Within DFT-r2SCAN, Y2CoNiSi4 (Amm2) is found to have a states at the Fermi level per eV per atom of its element (Y 4d) of 0.48, a states at the Fermi level per eV per atom of its element (Co 3d) of 0.62, a states at the Fermi level per eV per atom of its element (Ni 3d) of 0.32 and a states at the Fermi level per eV per atom of its element (Si 3p) of 0.20.

indium sulfide (C2/m) (in the unit cell of Sn2S3) was studied in r²SCAN+rVV10, where its lowest optical phonon at the zone centre (negative if imaginary) equals -93.17 cm⁻¹.

tristrontium tungstate (P21/c) was studied in DFT-r2SCAN, where its formation energy equals -2.99 eV/atom.

Zn3Se2S (Cmc21) was studied in MS2 (remark: doubtful: it includes the strain energy of another functional's geometry), where its energy of mixing from ZnS and ZnSe in the P63mc structure equals 4.711 meV/atom.

Fm-3m Na2O(110) on Pnma CaTiO3(001) was studied in r²SCAN+rVV10, where its work of separation equals 1.47 J/m², its shortest distance across equals 1.95 Å and its interface dipole equals -2.78 eV.

Within DFT-r2SCAN, VMnFe4 (P2/c) is found to have a mean Bader basin volume (V) of 10.7 Å³, a mean Bader basin volume (Mn) of 11.8 Å³ and a mean Bader basin volume (Fe) of 12.8 Å³.

Within DFT-HSE06, maricite-type AgMnVO4 is found to have a theoretical band gap of 3.16 eV.

Sr2PdAu4Ge3 (P-4m2) was studied in DFT-r2SCAN, where its colour CIELAB (L*) equals 78, its colour CIELAB (a*) equals 0.00, its colour CIELAB (b*) equals -4 and its colour CIELAB (C*) equals 4.

Within r²SCAN+rVV10, Sm2Te5 (Cmcm) is found to have a barrier to sliding of 3.86 meV/Å² and a barrier to sliding, at the harder gap if there are two of 3.86 meV/Å².

AgCu(SeO4)2 (P-1) (at 300 kelvin) was studied in DFT-r2SCAN, where its median speed (heat carriers along the worst direction) equals 1.2 km/s and its median lifetime (heat carriers along the worst direction) equals 5.1 ps.

Sr2TaNbN2O4 (I4) was studied in RPA@r²SCAN, where its formation energy equals -2.52 eV/atom.

Within DFT-r2SCAN, Mg4Rh2PdAu (R-3m) is found to have a states at Fermi level with spin-orbit coupling of 0.17 per eV per atom.

Within DFT-PBEsol, WAs (P4/nmm) is found to have a lowest optical phonon at the zone centre (negative if imaginary) of 104.3 cm⁻¹.

Within r²SCAN shifted to the HSE06 gap, CaHfGe2O7 (C2) is found to have a refractive index at 589 nm (at 18° from c) of 1.78, a refractive index at 589 nm (along b) of 1.81 and a refractive index at 589 nm (at 30° from a) of 1.82.

Mn3S4 (P-1) was studied in r²SCAN shifted to the HSE06 gap, where its theoretical onset above band gap equals 0.44 eV, its onset of direct absorption at 10 per μm equals 1.34 eV, its direct absorption at 589 nm equals 24 per μm and its efficiency of an ideal solar cell 0.5 μm thick by direct absorption equals 17.4 %.

zinc peroxide (Pa-3) was studied in TASK, where its reflectance at 589 nm equals 8.672 %, its refractive index at 589 nm equals 1.835, its extinction coefficient at 589 nm equals 0.000, its refractive index at 193 nm equals 1.934 and its extinction coefficient at 193 nm equals 0.143.

A sheet of TiS5 (Cmcm) (1 layer) was studied in MACE-MPA-0+D3(BJ) (machine-learned potential), where its cleavage energy equals 0.36 J/m2.

the (010) V2P5O16 surface (P2/c) (terminated by 2 O over 2 O) was studied in DFT-r2SCAN, where its outer atoms move out from slab middle (O) equals 0.02 Å.

ZrTiTe4 (P2/m) was studied in rev-vdW-DF2, where its formation energy equals -0.79 eV/atom.

Co4SiGe (Pmn21) was studied in DFT-r2SCAN, where its lattice constant a equals 3.754 Å, its lattice constant b equals 4.935 Å, its lattice constant c equals 7.059 Å, its density equals 8.545 g/cm³ and its mean distance to the nearest neighbour equals 2.322 Å.

copper cadmium germanium selenide (Pc) was studied in r²SCAN+SOC (remark: The undoped crystal's own electrons and holes change the coefficient by 10 μV/K or more up to 10¹⁸ per cm³ at 300 K, up to 10¹⁹ at 600 K and up to 10²⁰ at 900 K, and the second set's often at heavier doping and lower temperature too. Those values, of which some even have their sign reversed, hang on the gap, and on giving electrons and holes the same relaxation time. r2SCAN usually makes a gap too narrow. HSE06 gives these bands a gap of 0.85 eV), where its undoped conductivity over relaxation time (300 K) equals 0.042 ×10¹⁸ per Ω m s, its undoped conductivity over relaxation time (600 K) equals 0.51 ×10¹⁸ per Ω m s and its undoped conductivity over relaxation time (900 K) equals 1.4 ×10¹⁸ per Ω m s.

MnCrTi(PO4)3 (R3c) was studied in r²SCAN+U, where its quadrupole coupling size (Cr) equals 2.39 MHz, its highest NQR line (Cr) equals 1.19 MHz, its field gradient Vzz (Ti) equals 0.27 ×10²¹ V/m², its field gradient's asymmetry (Ti) equals 0.00, its quadrupole coupling size (Ti) equals 1.59 MHz and its highest NQR line (Ti) equals 0.341 MHz.

O_i in barium trimolybdate (P21/c) was studied in r²SCAN with HSE06 band edges, where its unpaired electrons (charge +4) equals 0.00, its unpaired electrons (charge +3) equals 1, its unpaired electrons (charge +2) equals 0.00, its unpaired electrons (charge +1) equals 1, its unpaired electrons (charge 0) equals 0.00 and its unpaired electrons (charge -2) equals 0.00.

Within optB86b-vdW, A15 V3Sn is found to have a density of states within about 0.2 eV of the Fermi level of 1.644 states/eV per atom.

AgC2Sb (P-1) was studied in r²SCAN+rVV10, where its density equals 6.26 g/cm³, its energy above competing phases equals 52 meV/atom, its cohesive energy equals 5.29 eV/atom and its states at Fermi level equals 0.11 per eV per atom.

Within DFT-r2SCAN, Na2Mg2FeH8 (Pbam) (at 300 K) is found to have a frequency below which heat is carried in 100 nm grains (50%) of 93 cm-1 and a frequency below which heat is carried in 100 nm grains (90%) of 261 cm-1.

Within r²SCAN+SOC, electrons in ZnAl4As4Se (R3m) is found to have a Seebeck coefficient at 900 K (doping 1e+18 per cm³) of -616 μV/K, a Seebeck coefficient at 900 K (doping 1e+19 per cm³) of -419 μV/K, a Seebeck coefficient at 900 K (doping 1e+20 per cm³) of -227 μV/K and a Seebeck coefficient at 900 K (doping 1e+21 per cm³) of -78 μV/K.

Within r²SCAN+rVV10, KEuPS4 (Pnma) is found to have an energy above hull of 0.0 meV/atom, a cohesive energy of 4.09 eV/atom and a density of 3.31 g/cm³.

Within DFT-r2SCAN, amorphous cobalt-iron-zirconium (78 at.% Co, 11 at.% Fe and 11 at.% Zr) (remark: a learned potential made the glass; this method failed its lab check) is found to have a vibrational thermal conductivity at 300 K of 0.86 W/(m K).

Within r²SCAN+SOC, SrIr2Ge2 (I4/mmm) (remark: The undoped crystal's own electrons and holes change the coefficient by 10 μV/K or more up to 10²¹ per cm³ at 300 K, up to 10²¹ at 600 K and up to 10²¹ at 900 K, and the second set's often at heavier doping and lower temperature too. Those values, of which some even have their sign reversed, hang on the overlap, and on giving electrons and holes the same relaxation time. HSE06 gives these bands no gap) is found to have a undoped Seebeck coefficient (a, 300 K) of -1 μV/K, a undoped Seebeck coefficient (a, 600 K) of -2 μV/K, a undoped Seebeck coefficient (a, 900 K) of -3 μV/K, a undoped Seebeck coefficient (c, 300 K) of 0 μV/K, a undoped Seebeck coefficient (c, 600 K) of 0 μV/K and a undoped Seebeck coefficient (c, 900 K) of -1 μV/K.

CoNi5 (P4/mmm) (under uniaxial strain of +1.6% in the [110] direction) was studied in DFT-r2SCAN, where its theoretical band gap equals 0.00 eV.

PdAu6Al2 (C2/m) was studied in DFT-r2SCAN, where its mean Bader basin volume (Pd) equals 16.8 Å³, its mean Bader basin volume (Au) equals 20.3 Å³ and its mean Bader basin volume (Al) equals 6.2 Å³.